Calculated properties

1. BaMgRhGa₂ [P4/mmm]: DFT-r2SCAN bulk modulus 66 GPa
2. SrGe2B2O8 [Pnma]: DFT-r2SCAN rms displacement at 298 K (B, a) 0.074 Å, rms displacement at 298 K (B, b) 0.073 Å, rms displacement at 298 K (B, c) 0.073 Å, rms displacement at 298 K (O, a) 0.093 Å, rms displacement at 298 K (O, b) 0.089 Å, rms displacement at 298 K (O, c) 0.094 Å